Calculated properties

According to r2SCAN+rVV10, HgNO2 (space group P21/c) has a mean onsite force constant of the mercury atoms of 119 N/m, a mean onsite force constant of the nitrogen atoms of 599 N/m and a mean onsite force constant of the oxygen atoms of 355 N/m.

According to r2SCAN+rVV10 with HSE06 band edges, substitutional germanium on the arsenic site in LiBaAs (space group P-6m2) has an unpaired-spin count for q = +1 of 2, an unpaired-spin count for q = 0 of 1 and an unpaired-spin count for q = -1 of 0.00.

According to DFT-LDA, CCl3F3Ge (space group C2/m) has a volume of 19 Å³/atom.

According to DFT (r2SCAN), Pd4Pt3In (space group C2/m) has an In 5p orbital occupancy per atom of 2.0 and a normalized first moment of the occupied In 5p projected density of states about E_F of -3.91 eV.

According to r2SCAN with HSE06 band edges, substitutional fluorine on the oxygen site in Sr3WO6 (space group R-3) (at (0.03, 0.18, 0.41), Wyckoff 18f) (remark: further charges may be stable) has an unpaired-spin count for q = +1 of 0.00 and an unpaired-spin count for q = 0 of 1.

At the DFT (PBEsol) level, YGaGe (space group P63/mmc) shows an E_form of -0.7 eV/atom.

According to DFT-LDA, MgAl2GeN4 (space group Pm) has a conduction-band effective mass of 0.28 m_0.

According to DFT (r2SCAN), LiCrO3F (space group C2/m) has an energy above the hull (EAH) of 52 meV per atom, a cohesive energy of the solid of 4.53 eV/atom and a crystal density of 2.56 g/cm3.